Within vdW-DF3-opt2, Nb2N (diniobium nitride) [I4_1/amd] (in the unit cell of Mo2N) is found to have an average DOS within approximately ±0.2 eV of the Fermi level of 0.449 states/eV per atom.
Within r2SCAN, Ti4CrGe3 [I4/mcm] is found to have a N_3d(E_F) of Ti in states/(eV·Ti atom) of 0.85, a N_3d(E_F) of Cr in states/(eV·Cr atom) of 0.58, a N_4s(E_F) of Ge in states/(eV·Ge atom) of 0.009 and a N_4p(E_F) of Ge in states/(eV·Ge atom) of 0.070.
Within r2SCAN, a Ti dopant on a Sn site (Ti_{Sn}) in CoSn2 (cobalt distannide) [I4/mcm] (on 1 of 16 sublattice sites) is found to have an energy of substitution of -0.8 eV.
SrGa2Sn2 [I4/mmm] was studied in r2SCAN, where its Fermi-level density of states equals 0.32 per eV per atom.